DFT results

Formula	Symmetry	Theory	Result
Li<sub>2</sub>TlGaO<sub>4</sub>	I-42m, no. 121	r2SCAN meta-GGA	cell volume (16 atoms) 190.1 Å³
YCoRu<sub>2</sub>Ga<sub>4</sub>	R-3m, no. 166	r2SCAN meta-GGA	conventional cell volume (hexagonal axes) 378.0 Å³; number of formula units Z 3; volume per atom 15.75 Å³
Ga<sub>5</sub>BAs<sub>6</sub>	Pmm2, no. 25	r2SCAN+D3(BJ)-ATM	volume of the conventional unit cell 250.2 Å³; number of formula units Z 1
Sc<sub>3</sub>Ga<sub>2</sub>N<sub>5</sub>	I4/mmm, no. 139	DFT (PBEsol)	unit cell volume 212.3 Å³; number of formula units Z 2; volume per atom 10.62 Å³
K<sub>3</sub>H<sub>3</sub>BrCl<sub>2</sub>I<sub>3</sub>	P1, no. 1	MACE-MPA-0 (machine-learned potential)	volume of the unit cell 472.3 Å³; number of formula units Z 1
WC-type molybdenum phosphide	-	r2SCAN meta-GGA	volume of the unit cell (2 atoms) 28.84 Å³; volume per atom 14.42 Å³
In<sub>2</sub>Ga<sub>2</sub>As<sub>3</sub>Sb	Pm, no. 6	SevenNet-0 (machine-learned potential)	unit cell volume 224.6 Å³; number of atoms in the cell 8
Ca2Mg3InZn4	C222	r2SCAN meta-GGA	unit cell volume 443.5 Å³; number of formula units Z 2
Ru4As6BiP	Cm	DFT (PBEsol)	conventional cell volume (24 atoms) 408.8 Å³
Fe<sub>8</sub>Co<sub>2</sub>Ga	C2/m, no. 12	r2SCAN meta-GGA	conventional cell volume (22 atoms) 258.3 Å³
Sr<sub>2</sub>CaMg<sub>3</sub>	P4/mmm, no. 123	r2SCAN meta-GGA	unit-cell volume (Z = 1) 210.4 Å³
Mg8Cu2Zn	Immm	r2SCAN meta-GGA	cell volume V 415.6 Å³; number of atoms in the cell 22; volume per atom 18.89 Å³
Pd<sub>7</sub>Zn	I4/mmm, no. 139	PET-OMAD-S (machine-learned potential)	cell volume (Z = 2) 229.5 Å³; volume per atom 14.34 Å³
CeAl<sub>2</sub>Ge<sub>2</sub>	P-3m1, no. 164	r2SCAN meta-GGA	cell volume V (Z = 1) 110.1 Å³
Pt<sub>2</sub>CoAl<sub>3</sub>	P4/mmm, no. 123	r2SCAN+rVV10	unit-cell volume (6 atoms) 79.44 Å³
Ba<sub>3</sub>HfSnO<sub>7</sub>	I4mm, no. 107	DFT (PBEsol)	cell volume (Z = 2) 372.9 Å³; volume per atom 15.54 Å³